Calculations on a dilute O_B center in orthorhombic RuB₂ with r2SCAN meta-GGA (remark: with a chemical potential of -0.09 eV for the replaced atom) yield a heat of solution ΔH_sol from the pure element of 0.71 eV. Calculations on marcasite-type RuSb₂ with r2SCAN+SOC (remark: The undoped crystal's own electrons and holes change the coefficient by 10 μV/K or more up to 10¹⁸ per cm³ at 300 K, up to 10²⁰ at 600 K and up to 10²⁰ at 900 K, and the second set's often at heavier doping and lower temperature too. Those values hang on the gap, and on giving electrons and holes the same relaxation time. HSE06 gives these bands a gap of 0.52 eV) yield an intrinsic a-axis thermopower at 300 K of 37 uV/K, an intrinsic a-axis thermopower at 600 K of 43 uV/K, an intrinsic a-axis thermopower at 900 K of 37 uV/K, a Seebeck coefficient along b at zero doping and T = 300 K of 302 uV/K, a Seebeck coefficient along b at zero doping and T = 600 K of 238 uV/K and a Seebeck coefficient along b at zero doping and T = 900 K of 203 uV/K. With rSCAN, we obtain for trigonal Al₂GaP₂As (space group P3m1) (+2% uniaxial strain parallel to [11-20]) a strain energy per atom of 3.381 meV atom⁻¹ and an applied uniaxial stress (σ > 0 for tension) of 2.546 GPa. Calculations on tetragonal Ir₉Ru₂Ni (space group P4/mmm) with r2SCAN meta-GGA yield a Ni 3d orbital occupancy per atom of 8.8, a centroid of the occupied Ni 3d PDOS (EF = 0) of -2.14 eV, a Ru 4d orbital occupancy per atom of 7.2, a centroid of the occupied Ru 4d PDOS (EF = 0) of -3.52 eV, an Ir 5d orbital occupancy per atom of 7.8 and a centroid of the occupied Ir 5d PDOS (EF = 0) of -3.91 eV. With B3LYP, we obtain for YCrO4 (space group I41/amd) a local spin moment on Cr of 0.76 μ_B. With HSE06 hybrid DFT, we obtain for MnOsSb2O6 (space group P21/c) a calculated minimum direct energy gap of 1.52 eV. Calculations on tetragonal AuMn₂(0 0 1) (space group I4/mmm) (top layer half a layer of Au, then Mn) with r2SCAN meta-GGA yield an atom-projected moment m of the Mn atoms closest to the surface of 4.18 μ_B. With r2SCAN with HSE06 band edges, we obtain for As vacancy in Ba3(BO3)As (space group P63/mmc) (remark: further charges may be stable) a full width at half maximum of the emission band at 300 K for electron capture at charge +2 of 0.38 eV. With linear response in r2SCAN, we obtain for tetragonal Pd₄S (space group P-42₁c) a λ of 0.36. Calculations on BaSrAg2Sb2 (space group P-3m1) with DFT (PBEsol) yield a VRH shear modulus G of 29.83 GPa, a VRH Young's modulus of 73.82 GPa, an elastic constant C11 of 113.3 GPa, an elastic constant C12 of 40.03 GPa, an elastic constant C13 of 25.04 GPa and an elastic constant C33 of 51.87 GPa. With r2SCAN+rVV10, we obtain for Sr2Bi2Te5 (space group P-3m1) a max. principal κL (300 K, BTE, r2SCAN) of 2.15 W/m-K. With r2SCAN meta-GGA, we obtain for monoclinic Na₅Ca₂AlP₄O₁₆ (space group Cc) a shortest P–O distance of 1.52 angstrom, a shortest Al–O distance of 1.73 angstrom, a shortest Na–O distance of 2.27 angstrom and a shortest Ca–O distance of 2.30 angstrom.